Computed values

At the r²SCAN with HSE06 band edges level, Be vacancy in Cd4BeS5 (I-4) (remark: further charges may be stable) shows a unpaired electrons (charge +4) of 0.00, a unpaired electrons (charge +2) of 0.00, a unpaired electrons (charge 0) of 0.00, a unpaired electrons (charge -1) of 1 and a unpaired electrons (charge -2) of 0.00.
According to DFT-r2SCAN, Na2Te4O9 (P-1) has an elastic constant (C44) of 13.2 GPa, an elastic constant (C55) of 22.2 GPa, an elastic constant (C66) of 11.8 GPa, an elastic constant (C14) of -3.0 GPa, an elastic constant (C15) of 5.5 GPa and an elastic constant (C16) of -2.2 GPa.
At the DFT-r2SCAN level, a L21 InTiCu$_{2}$(111) slab (Cu termination above Ti and, on the other side, In termination above Cu) shows a mean surface energy of 1.75 J/m² and a mean tensile surface stress averaged over directions of 1.7 N/m.
At the DFT-PBEsol level, GaIn$_{5}$As$_{2}$Sb$_{4}$ (C2) shows a computed band gap of 0.0 eV.
According to DFT-HSE06, an oxygen interstitial in ZnMg$_{3}$O$_{4}$ (Pmmm) has a transition level above valence band (0/-2) of 3.96 eV and a transition level below conduction band (0/-2) of 0.91 eV.
According to r²SCAN+U, Ni$_{2}$K$_{2}$RbF$_{7}$ (I4/mmm) has a computed band gap of 5.2 eV.
At the DFT-HSE06 level, a Pd$_{2}$OCl$_{2}$(101) slab (I4$_{1}$/amd) (Cl termination above O, from the bulk band edges) shows a surface ionization energy of 7.0 eV.
According to DFT-HSE06, MoBaOF$_{4}$ (Pbcm) has a computed least direct gap of 1.55 eV.
At the DFT-r2SCAN level, Rh$_{6}$FeTi (P4/mmm) shows a largest spin moment within a sphere of 3.39 μB.
At the DFT-r2SCAN level, SnAuCu$_{2}$ (R3m) (at 2.5 GPa) shows a density of states within about 0.2 eV of the Fermi level of 0.222 states/eV per atom.
At the DFT-r2SCAN level, the (100) surface of L12 Mn3Ge (Pm-3m) (ending in 2 Mn over Ge and, on the other side, ending in Mn over Ge) shows a mean tensile surface stress averaged over directions of 1.1 N/m.
At the DFT-r2SCAN level, Al$_{2}$RhTi$_{6}$ (P$\bar{6}$2m) shows a field gradient Vzz (Rh) of 14.3 ×10²¹ V/m², a field gradient's asymmetry (Rh) of 0.08, a field gradient Vzz (Al) of 3.07 ×10²¹ V/m², a field gradient's asymmetry (Al) of 0.04, a quadrupole coupling size (Al) of 10.9 MHz and a highest NQR line (Al) of 3.27 MHz.
At the r²SCAN+rVV10 level, TcRb$_{2}$OCl$_{5}$ (I4mm) shows a hole mass (in the ab plane) of 1.9 m_e.
According to r²SCAN+rVV10, MgN$_{2}$H$_{6}$I$_{2}$ (C2/m) has a field gradient Vzz (Mg) of -4.10 ×10²¹ V/m², a field gradient's asymmetry (Mg) of 0.01, a quadrupole coupling size (Mg) of 19.7 MHz, a highest NQR line (Mg) of 5.92 MHz, a field gradient Vzz (N) of -6.10 ×10²¹ V/m² and a field gradient's asymmetry (N) of 0.03.
According to DFT-r2SCAN, Y12Co5In (Immm) has an elastic constant (C44) of 34.9 GPa, an elastic constant (C55) of 31.5 GPa and an elastic constant (C66) of 30.7 GPa.
According to DFT-r2SCAN, Ru$_{3}$FeSi$_{4}$ (Im$\bar{3}$m) has a formation energy of -0.5 eV per atom.
When Ga2Ca5N4 (phase not stated) is measured, the density is 3.42 g/cm³ (orthorhombic, X-ray density). At the DFT-PBEsol level, Ga$_{2}$Ca$_{5}$N$_{4}$ (Cmce) shows a density of 3.50 g/cm³, an energy above competing phases of -19 meV/atom and a states at Fermi level of 0.20 per eV per atom.
At the HSE06+SOC level, LaOSe (Cmce) shows a undoped Seebeck coefficient (a, 900 K) of -133 μV/K, a undoped Seebeck coefficient (b, 900 K) of -116 μV/K and a undoped Seebeck coefficient (c, 900 K) of -138 μV/K.
At the r²SCAN+rVV10 level, a Rb$_{2}$O(100)/ZnO(10$\bar{1}$0) junction shows a work of separation of 0.548 J/m² and a shortest distance across of 2.91 Å.
According to r²SCAN+rVV10, PtCs$_{2}$Br$_{2}$Cl$_{2}$ (Pmm2) has a distance to the next valence band of 0.00 eV.
At the r²SCAN+rVV10 level, CsSbSe$_{2}$ (P2$_{1}$/c) shows a mean Bader basin volume (Cs) of 38.3 Å³, a mean Bader basin volume (Sb) of 27.4 Å³ and a mean Bader basin volume (Se) of 37.5 Å³.
At the r²SCAN+rVV10 level, Mg$_{2}$TeSe (I$\bar{4}$2d) shows a specific heat at 300 K of 0.365 J/(g K).
According to DFT-r2SCAN, Ir$_{4}$NdB$_{4}$ (P4$_{2}$/n) has a bulk modulus of 247 GPa.
According to DFT-r2SCAN, PdZnAg$_{2}$F$_{6}$ (P2$_{1}$/c) has a field gradient Vzz (Ag) of 5.51 ×10²¹ V/m², a field gradient's asymmetry (Ag) of 0.67, a field gradient Vzz (Zn) of -6.61 ×10²¹ V/m², a field gradient's asymmetry (Zn) of 0.07, a quadrupole coupling size (Zn) of 19.5 MHz and a highest NQR line (Zn) of 5.85 MHz.